Formula; Space group; Functional; Result
monoclinic CaTeO4; P21/c, no. 14; r²SCAN; "V_zz(Ca) 6.21 ×10²¹ V/m²; calcium electric field gradient (EFG) asymmetry parameter 0.65; magnitude of the Ca quadrupole coupling constant 6.12 MHz; highest nuclear quadrupole resonance frequency of calcium 1.25 MHz; V_zz(Te) -29.2 ×10²¹ V/m²; tellurium electric field gradient (EFG) asymmetry parameter 0.10"
KAgMg2Cl6; C2/c; r²SCAN+rVV10; "V_zz(Mg) -0.49 ×10²¹ V/m²; magnesium electric field gradient (EFG) asymmetry parameter 0.75; magnitude of the Mg quadrupole coupling constant 2.35 MHz; highest nuclear quadrupole resonance frequency of magnesium 0.647 MHz"
triclinic NaHgBr3; P-1, no. 2; r²SCAN+rVV10; "V_zz(Na) 0.39 ×10²¹ V/m²; sodium electric field gradient (EFG) asymmetry parameter 0.32; magnitude of the Na quadrupole coupling constant 0.975 MHz; highest nuclear quadrupole resonance frequency of sodium 0.496 MHz"
orthorhombic PtAs2; Pnnm, no. 58; r²SCAN; "V_zz(As) 8.05 ×10²¹ V/m²; arsenic electric field gradient (EFG) asymmetry parameter 0.41; magnitude of the As quadrupole coupling constant 60.5 MHz; highest nuclear quadrupole resonance frequency of arsenic 31.1 MHz"
K2SrCdBiSb; Pmc21; r²SCAN+rVV10; "V_zz(Sr) 2.25 ×10²¹ V/m²; strontium electric field gradient (EFG) asymmetry parameter 0.13; magnitude of the Sr quadrupole coupling constant 16.6 MHz; highest nuclear quadrupole resonance frequency of strontium 2.76 MHz; V_zz(Cd) 3.43 ×10²¹ V/m²; cadmium electric field gradient (EFG) asymmetry parameter 0.86"
Ti2VFe3; P4/mmm; r²SCAN; "V_zz(Ti) -0.12 ×10²¹ V/m²; titanium electric field gradient (EFG) asymmetry parameter 0.00; magnitude of the Ti quadrupole coupling constant 0.697 MHz; highest nuclear quadrupole resonance frequency of titanium 0.149 MHz; V_zz(V) -0.17 ×10²¹ V/m²; vanadium electric field gradient (EFG) asymmetry parameter 0.00"
orthorhombic La5Bi2Sb2; Cmce, no. 64; r²SCAN+rVV10; "V_zz(Bi) 15.8 ×10²¹ V/m²; bismuth electric field gradient (EFG) asymmetry parameter 0.91; magnitude of the Bi quadrupole coupling constant 161 MHz; highest nuclear quadrupole resonance frequency of bismuth 24.9 MHz; V_zz(Sb) 5.23 ×10²¹ V/m²; antimony electric field gradient (EFG) asymmetry parameter 0.83"
orthorhombic Na2CuF5; Imm2, no. 44; r²SCAN; "V_zz(Na) -0.75 ×10²¹ V/m²; sodium electric field gradient (EFG) asymmetry parameter 0.71; magnitude of the Na quadrupole coupling constant 1.90 MHz; highest nuclear quadrupole resonance frequency of sodium 1.03 MHz; V_zz(Cu) 8.49 ×10²¹ V/m²; copper electric field gradient (EFG) asymmetry parameter 0.37"